Compound & Space group & Case & Theory & Remark & Result \\
\hline
PbGe2Si5 & P3m1 & - & HSE06 & - & energy of formation 0.18 eV/atom \\
FeIrZr$_2$ & P4/mmm & - & r2SCAN & - & energy of formation -0.51 eV/atom \\
AsIrPd & P4/nmm & - & r2SCAN & - & unscreened plasma energy of free electrons 3.06 eV; least unscreened plasma energy over polarisations 2.75 eV; lowest plasmon 21.12 eV; sunlight absorbed by an opaque piece 47 %; daylight through a 10 nm film 18 %; width of hyperbolic range 0.00 eV \\
rock-salt LaP & - & Y$_{\mathrm{La}}$ center, in the growth that favours it most & r2SCAN+rVV10 with HSE06 band edges & - & formation energy with Fermi level in mid gap 0.21 eV \\
CuFeZr$_2$ & Fm$\bar{3}$m & - & r2SCAN & - & states at the Fermi level per eV per atom of its element (Zr 4d) 0.76; states at the Fermi level per eV per atom of its element (Fe 3d) 0.60; states at the Fermi level per eV per atom of its element (Cu 3d) 0.16 \\
Co$_6$Ge$_6$Hf(10$\bar{1}$1) surface & P6/mmm & outermost layer half a layer of Hf, subsurface Ge & r2SCAN & - & tensile surface stress averaged over directions 2.4 N/m \\
PSbSr$_2$Zn & P2$_1$/m & V$_{\mathrm{Sb}}$ center, in the growth that favours it most & r2SCAN+rVV10 with HSE06 band edges & further charges may be stable & formation energy with Fermi level in mid gap 2.39 eV \\
CoPrSi & P4/nmm & - & r2SCAN & - & shear modulus 39.2 GPa; Young's modulus 96.8 GPa; Poisson ratio 0.24; density 6.47 g/cm³; hydrostatic bulk modulus 53.2 GPa; universal anisotropy index 2.8 \\